Computed values

Compound	Space group	Functional	Result	expt.
delafossite InCuO2	-	DFT-PBEsol	lowest zone-center optical phonon frequency (negative if imaginary) 125.0 cm⁻¹; directionally averaged linear coefficient of thermal expansion (CTE) at 300 K 4.085 10⁻⁶/K; basal-plane linear expansion coefficient α_⊥ at 300 K 4.986 10⁻⁶/K; thermodynamic Grüneisen parameter γ_th at 300 K 0.636; heat capacity at 300 K under constant pressure 80.80 J/(mol K); entropy at 298.15 K 96.92 J/(mol K)	-
chalcopyrite CuInS2	I-42d	DFT-PBEsol	lowest zone-center optical phonon frequency (negative if imaginary) 72.36 cm⁻¹; directionally averaged linear coefficient of thermal expansion (CTE) at 300 K 6.727 10⁻⁶/K; thermodynamic Grüneisen parameter γ_th at 300 K 0.838; heat capacity at 300 K under constant pressure 91.92 J/(mol K); entropy at 298.15 K 132.52 J/(mol K)	-
Ba2NCl	R-3m	DFT-PBEsol	lowest zone-center optical phonon frequency (negative if imaginary) 67.28 cm⁻¹; directionally averaged linear coefficient of thermal expansion (CTE) at 300 K 16.18 10⁻⁶/K; basal-plane linear expansion coefficient α_⊥ at 300 K 16.39 10⁻⁶/K; linear thermal expansion coefficient parallel to the c axis at 300 K 15.76 10⁻⁶/K; thermodynamic Grüneisen parameter γ_th at 300 K 1.516; heat capacity at 300 K under constant pressure 97.52 J/(mol K)	-
K2PdC2	P-3m1	PET-OMAD-S (machine-learned potential)	lowest zone-center optical phonon frequency (negative if imaginary) 48.80 cm⁻¹; directionally averaged linear coefficient of thermal expansion (CTE) at 300 K 21.75 10⁻⁶/K; basal-plane linear expansion coefficient α_⊥ at 300 K 37.13 10⁻⁶/K; linear thermal expansion coefficient parallel to the c axis at 300 K -9.000 10⁻⁶/K; thermodynamic Grüneisen parameter γ_th at 300 K 1.147; heat capacity at 300 K under constant pressure 107.70 J/(mol K)	-
HgCdSeTe	Pmm2	DFT-PBEsol	lowest zone-center optical phonon frequency (negative if imaginary) 24.51 cm⁻¹; thermodynamic Grüneisen parameter γ_th at 300 K 0.435; heat capacity at 300 K under constant pressure 97.40 J/(mol K); entropy at 298.15 K 195.00 J/(mol K)	-
ordered Mg0.5Cd0.5Se	R3m, rhombohedral	DFT-PBEsol	lowest zone-center optical phonon frequency (negative if imaginary) 42.39 cm⁻¹; directionally averaged linear coefficient of thermal expansion (CTE) at 300 K 4.476 10⁻⁶/K; thermodynamic Grüneisen parameter γ_th at 300 K 0.464; heat capacity at 300 K under constant pressure 47.18 J/(mol K); entropy at 298.15 K 75.64 J/(mol K)	-
defect chalcopyrite ZnGa2S4	-	DFT-PBEsol	lowest zone-center optical phonon frequency (negative if imaginary) 104.2 cm⁻¹; directionally averaged linear coefficient of thermal expansion (CTE) at 300 K 7.527 10⁻⁶/K; thermodynamic Grüneisen parameter γ_th at 300 K 0.602; heat capacity at 300 K under constant pressure 156.52 J/(mol K); entropy at 298.15 K 199.71 J/(mol K)	ZnGa2S4 (phase not stated): heat capacity 164.6 J/(mol K) (300 K, smoothed values)
MgGeN2	R3m, rhombohedral	DFT-PBEsol	lowest zone-center optical phonon frequency (negative if imaginary) 150.7 cm⁻¹; directionally averaged linear coefficient of thermal expansion (CTE) at 300 K 5.405 10⁻⁶/K; basal-plane linear expansion coefficient α_⊥ at 300 K 5.978 10⁻⁶/K; linear thermal expansion coefficient parallel to the c axis at 300 K 4.260 10⁻⁶/K; thermodynamic Grüneisen parameter γ_th at 300 K 0.918; heat capacity at 300 K under constant pressure 70.64 J/(mol K)	-